DFT results

| Compound | Symmetry | Theory | Result |
|---|---|---|---|
| Y2RhPd | P4/mmm | r²SCAN | single-crystal elastic constant C11 155 GPa; single-crystal elastic constant C12 82.0 GPa; single-crystal elastic constant C13 83.3 GPa; single-crystal elastic constant C33 149 GPa; single-crystal elastic constant C44 33.5 GPa; single-crystal elastic constant C66 40.0 GPa |
| Zr3SnN2 | P63/mmc | r²SCAN | single-crystal elastic constant C11 315 GPa; single-crystal elastic constant C12 101 GPa; single-crystal elastic constant C13 119 GPa; single-crystal elastic constant C33 295 GPa; single-crystal elastic constant C44 110 GPa |
| AgMgSn2Se4 | P2/m | r²SCAN | single-crystal elastic constant C11 98.3 GPa; single-crystal elastic constant C12 40.3 GPa; single-crystal elastic constant C13 47.0 GPa; single-crystal elastic constant C22 101 GPa; single-crystal elastic constant C23 46.2 GPa; single-crystal elastic constant C33 93.4 GPa |
| YAgZn2 | Cmcm | r²SCAN | single-crystal elastic constant C44 18.8 GPa; single-crystal elastic constant C55 42.3 GPa; single-crystal elastic constant C66 12.6 GPa |
| Sr2Ir2Ga3 | C2/m | r²SCAN | single-crystal elastic constant C46 5.1 GPa |
| Ag2MnFe2(PO4)3 | C2/c | r2SCAN+U | single-crystal elastic constant C44 43.4 GPa; single-crystal elastic constant C55 58.9 GPa; single-crystal elastic constant C66 35.3 GPa; single-crystal elastic constant C15 20.2 GPa; single-crystal elastic constant C25 9.1 GPa; single-crystal elastic constant C35 -1.1 GPa |
| VPd5 | Cmmm | r²SCAN | single-crystal elastic constant C44 92.9 GPa; single-crystal elastic constant C55 104 GPa; single-crystal elastic constant C66 94.5 GPa |
| Ca6PdO8 | Fm-3m | r²SCAN | single-crystal elastic constant C11 226 GPa; single-crystal elastic constant C12 57.3 GPa; single-crystal elastic constant C44 61.3 GPa |
| BaMgAgSn2 | I-4m2 | r²SCAN | single-crystal elastic constant C11 83.5 GPa; single-crystal elastic constant C12 23.4 GPa; single-crystal elastic constant C13 31.0 GPa; single-crystal elastic constant C33 82.3 GPa; single-crystal elastic constant C44 31.5 GPa; single-crystal elastic constant C66 23.4 GPa |
| MnAl2Sb2(PO4)6 | R-3 | r2SCAN+U | single-crystal elastic constant C15 7.1 GPa |
| Nb3O7F | Cm | r²SCAN | single-crystal elastic constant C11 400 GPa; single-crystal elastic constant C12 159 GPa; single-crystal elastic constant C13 68.1 GPa; single-crystal elastic constant C22 384 GPa; single-crystal elastic constant C23 74.3 GPa; single-crystal elastic constant C33 274 GPa |
| DyFe2SiC | Cmcm | r²SCAN | single-crystal elastic constant C11 230 GPa; single-crystal elastic constant C12 106 GPa; single-crystal elastic constant C13 117 GPa; single-crystal elastic constant C22 260 GPa; single-crystal elastic constant C23 43.4 GPa; single-crystal elastic constant C33 281 GPa |